First-principles data

Calculations on MoO4Sc (P-1) with r2SCAN meta-GGA yield a cell volume V of 137.5 Å³ and a number of formula units Z of 2.

With r2SCAN+rVV10, we obtain for LiGe2O3(OH)3 (Cm) a cell volume V (Z = 2) of 197.8 Å³ and a volume per atom of 8.240 Å³.

With r2SCAN meta-GGA, we obtain for NiPd2Si4 (C2/m) a volume of the unit cell (14 atoms) of 207.1 Å³.

Calculations on Ac2CoCuO6 (C2/m) with r2SCAN+U yield a unit cell volume (Z = 2) of 243.4 Å³ and a volume per atom of 12.17 Å³.

With HSE06 hybrid DFT, we obtain for La2NbO8Ta (C2) a cell volume V (24 atoms) of 330.4 Å³.

With MACE-MPA-0 (machine-learned potential), we obtain for Ta4W5 (P-3m1) a unit-cell volume of 152.4 Å³ and a number of formula units Z of 1.

Calculations on BBr2MgO3RbZn (R3) with vdW-DF-cx yield a unit cell volume (hexagonal axes) of 647.4 Å³ and a number of atoms in the cell of 27.

Calculations on NiRuSn2Ta2 (I-42d) with r2SCAN meta-GGA yield a unit cell volume of 447.4 Å³ and a number of atoms in the cell of 24.

With DFT (PBEsol), we obtain for NaBaAgSnTe2S2 (C2) a cell volume of 456.7 Å³ and a number of formula units Z of 2.

Calculations on YRu2Li3 (P6/mmm) with r2SCAN meta-GGA yield a unit-cell volume (Z = 1) of 98.03 Å³ and a volume per atom of 16.34 Å³.

With PET-OMAD-S (machine-learned potential), we obtain for anti-CdCl2-type CY2 a unit cell volume (hexagonal axes, Z = 3) of 200.2 Å³.

Calculations on AsFSrZn (P4/nmm) with r2SCAN+rVV10 yield a unit cell volume (8 atoms) of 150.6 Å³ and a volume per atom of 18.83 Å³.

Calculations on Ca2Hf4O12SnZn (Immm) with DFT (PBEsol) yield a volume of the conventional unit cell (Z = 2) of 500.7 Å³.

With DFT (PBEsol), we obtain for ErNi4Sb4Y3 (P-43m) a cell volume of 246.5 Å³ and a number of atoms in the cell of 12.

With r2SCAN meta-GGA, we obtain for AlMgY2 (Fm-3m) a unit cell volume (16 atoms) of 400.2 Å³.

Calculations on C2N2VW3 (P3m1) with DFT (PBEsol) yield a cell volume V of 78.36 Å³ and a number of formula units Z of 1.

With r2SCAN+rVV10, we obtain for Rh2SeSi2 (Pbcn) a unit cell volume of 325.2 Å³ and a number of formula units Z of 4.

Calculations on Fe2LuO5Sr (P4/mmm) with DFT (PBEsol) yield a conventional cell volume (Z = 1) of 101.1 Å³.

With DFT (PBEsol), we obtain for BaSrZr2O6 (Imm2) a unit cell volume (20 atoms) of 283.5 Å³ and a volume per atom of 14.18 Å³.

Calculations on CuNbO3 (R-3c) with MACE-MPA-0 (machine-learned potential) yield a cell volume (hexagonal axes) of 347.3 Å³ and a number of atoms in the cell of 30.

Calculations on B1 AlN with r2SCAN meta-GGA yield a volume of the unit cell (Z = 4) of 66.18 Å³.

With r2SCANh, we obtain for Ba3O6Sm2 (R-3c) a conventional cell volume (hexagonal axes, Z = 6) of 1224 Å³.

With r2SCAN meta-GGA, we obtain for AlB6Fe4Ni18 (Imm2) a unit cell volume (Z = 2) of 564.3 Å³.

Calculations on ScLuO3 (R-3) with DFT (PBE) yield a unit cell volume (hexagonal axes, 30 atoms) of 388.4 Å³.

With DFT (PBEsol), we obtain for CoGe2 (Cmce) a unit-cell volume of 336.2 Å³ and a number of atoms in the cell of 24.

Calculations on CuGa3Sm (I-4m2) with r2SCAN meta-GGA yield a unit cell volume of 186.0 Å³, a number of atoms in the cell of 10 and a volume per atom of 18.60 Å³.

With r2SCAN meta-GGA, we obtain for Ir3Mg (Pm-3m) a cell volume V (Z = 1) of 57.84 Å³.

With DFT-LDA, we obtain for AuMoRu (I4mm) a cell volume V (6 atoms) of 90.82 Å³.

Calculations on GaPt6W (P4/mmm) with r2SCAN meta-GGA yield a unit-cell volume of 121.4 Å³ and a number of atoms in the cell of 8.

Calculations on Ge5Si (P-3m1) with PET-OMAD-S (machine-learned potential) yield a unit cell volume (12 atoms) of 266.7 Å³.

With r2SCAN meta-GGA, we obtain for ZrNi2ZnSb2 (R3m) a unit cell volume (hexagonal axes) of 328.0 Å³ and a number of formula units Z of 3.

With rev-vdW-DF2, we obtain for Al4S3Se (Cm) a conventional cell volume (16 atoms) of 363.6 Å³.